Simulation summary

- Ru<sub>5</sub>Rh in Pmm2, #25: PET-OMat-S (machine-learned potential) cell volume (12 atoms) 165.6 Å³
- SiO<sub>2</sub> in Pna2<sub>1</sub>, #33: PBE cell volume (12 atoms) 186.7 Å³
- Ta<sub>2</sub>Ti<sub>2</sub>MoP<sub>5</sub> in P-6m2, #187: PET-OMat-S (machine-learned potential) unit cell volume 154.4 Å³, number of atoms in the cell 10
- ScOBiS<sub>2</sub> in P4/nmm, #129: PBE+D3(BJ)-ATM cell volume V 198.7 Å³, number of atoms in the cell 10, volume per atom 19.87 Å³